First-principles data

compound & space group & method & result \\
\hline
chromium sulfide bromide & #131 & r2SCAN & unit-cell volume (Z = 4) 260.8 Å³ \\
Cs3LuBrCl5 & P1 & HSE06 & unit-cell volume 396.6 Å³; number of formula units Z 1; volume per atom 39.66 Å³ \\